Compound & Symmetry & Case & Theory & Result & expt. \\
\hline
LiBaGaP$_{2}$ & C2/m & (100) surface, 16.2 Å film & DFT-r2SCAN & surface energy 0.96 J/m² & - \\
YbIn (110)/LaZn (110) interface & - & - & r2SCAN+rVV10 & work of separation 1.99 J/m²; shortest distance across 3.18 Å; contact potential 0.44 eV & - \\
SrCu2As2 & P4/nmm & (100) surface, 8.5 Å film & DFT-PBEsol & density of states within about 0.2 eV of the Fermi level 0.475 states/eV per atom & - \\
KCaPuF$_{6}$ & P-31c & - & r2SCAN+U & volume 18.8 Å³ per atom & - \\
LuNbO$_{4}$ & C2/m & - & DFT-r2SCAN & vibrational free energy (50 K) 65 meV/atom; vibrational free energy (100 K) 63 meV/atom; vibrational free energy (200 K) 53 meV/atom; vibrational free energy (298 K) 35 meV/atom; vibrational free energy (600 K) -56 meV/atom; vibrational free energy (1000 K) -233 meV/atom & - \\
C$_{12}$H$_{12}$O$_{2}$ & P2$_{1}$/c & - & r2SCAN+rVV10 & mean Bader basin volume (C) 9.9 Å³; mean Bader basin volume (H) 6.1 Å³; mean Bader basin volume (O) 13.6 Å³ & - \\
Cs$_{2}$CaP$_{2}$O$_{6}$ & R-3m & - & DFT-r2SCAN & electron mass (in the ab plane) 0.90 m_e; electron mass (along c) 0.77 m_e & - \\
SrIrNiP$_{2}$ & I-4m2 & - & PBEsol+DMFT & largest lasting moment of a d shell in the paramagnet 0.130 μB; largest instantaneous moment of a d shell 1.000 μB; mass enhancement of the quasiparticles 1.146 & - \\
Sr$_{2}$Pd$_{4}$AgBi$_{3}$ & P-4m2 & - & r2SCAN+rVV10 & resistivity times mean free path along worst axis 34.8 ×10⁻¹⁶ Ω m² & - \\
beta-SnB$_{4}$O$_{7}$ & - & holes in the valence band & r2SCAN with spin–orbit coupling & Seebeck coefficient at 600 K (doping 1e+18 per cm³) 670 μV/K; Seebeck coefficient at 600 K (doping 1e+19 per cm³) 472 μV/K; Seebeck coefficient at 600 K (doping 1e+20 per cm³) 280 μV/K; Seebeck coefficient at 600 K (doping 1e+21 per cm³) 127 μV/K & - \\
LiSmGe & P-62m & - & DFT-r2SCAN & highest mode slope 7.4 cm-1/GPa; highest mode Gruneisen parameter 1.21; least Gruneisen parameter of modes from 50 cm-1 0.4; bulk modulus 60 GPa & - \\
NaBa$_{2}$AlP$_{3}$ & C2/m & - & r2SCAN+rVV10 shifted to the HSE06 gap & calculated onset above band gap 0.93 eV; onset of direct absorption at 10 per μm 2.51 eV; direct absorption at 589 nm 4.2 per μm; efficiency of an ideal solar cell 0.5 μm thick by direct absorption 15.3 % & - \\
NH$_{3}$BH$_{3}$ & Cmc2$_{1}$ & - & r2SCAN with spin–orbit coupling & valence spin splitting 0.00 meV; conduction spin splitting 0.00 meV & - \\
SrAg(SO$_{4}$)$_{2}$ & P-1 & - & DFT-HSE06 & sizes of the largest moments within atomic spheres (Ag) 0.57 μB & - \\
Ba2Pt4Zn3In & P-4m2 & - & DFT-r2SCAN & absorption of a small sphere in water (400 to 700 nm) 23 μm²/μm³; absorption of a small sphere in water (700 to 1350 nm) 5.4 μm²/μm³ & - \\
Al$_{2}$SiTe & I-42d & $\mathrm{Te_{Al}}$ & r2SCAN+rVV10 with HSE06 band edges & transition level above valence band (+1/0) 0.32 eV; transition level below conduction band (+1/0) 1.26 eV; transition level above valence band (0/-1) 0.89 eV; transition level below conduction band (0/-1) 0.69 eV & - \\
WRu$_{3}$ & I4/mmm & - & DFT-r2SCAN & resistivity times mean free path along worst axis 7.55 ×10⁻¹⁶ Ω m² & - \\
CsPu2Cl7 & Cmmm & - & r2SCAN+U & energy of formation -2.44 eV per atom & CsPu2Cl7 (phase not stated): formation enthalpy -2399.4 kJ/mol (single crystal, 298.15 K, derived from reaction data) \\
K$_{2}$LaPrS$_{4}$ & P2/m & - & r2SCAN+rVV10 shifted to the HSE06 gap & refractive index at 589 nm (perpendicular to the ab plane) 2.16; refractive index at 589 nm (along a) 2.31; refractive index at 589 nm (along b) 2.31 & - \\
SeO$_{2}$Br$_{2}$ & P4/mmm & - & DFT-r2SCAN & energy of formation 0.02 eV per atom & - \\
Pd5Pt6Al & Immm & - & DFT-r2SCAN & absorption of a small sphere in water (400 to 700 nm) 14 μm²/μm³; absorption of a small sphere in water (700 to 1350 nm) 2.6 μm²/μm³ & - \\
CrCo$_{4}$Ga$_{3}$ & P4/mmm & at 8 GPa & DFT-HSE06 & density of states within about 0.2 eV of the Fermi level 0.323 states/eV per atom; spin polarisation near the Fermi level 3.89 %; largest spin moment on one atom 1.861 μB & - \\
Ba2MgSbO6 & Fm-3m & - & DFT-r2SCAN & colour CIELAB (L*) 25; colour CIELAB (a*) -5; colour CIELAB (b*) -11; colour CIELAB (C*) 12 & - \\
ZnVSF$_{5}$ & P-1 & - & DFT-r2SCAN & nearest neighbours (V–F) 1.87 Å; nearest neighbours (S–S) 1.99 Å; nearest neighbours (Zn–F) 2.00 Å & - \\